First-principles data

When Mo4IrPt2Ni (space group Amm2) is calculated with optPBE-vdW, the volume of the unit cell is 240.6 Å³ and the number of formula units Z is 2. When BaP2 (space group #141) is calculated with HSE06, the unit cell volume (12 atoms) is 297.0 Å³ and the volume per atom is 24.75 Å³. When GeSi6C (space group #160) is calculated with HSE06, the cell volume V (hexagonal axes, Z = 3) is 433.0 Å³. We ran r2SCAN on BaBiS2I (space group #19) and found that its cell volume (Z = 4) is 673.2 Å³.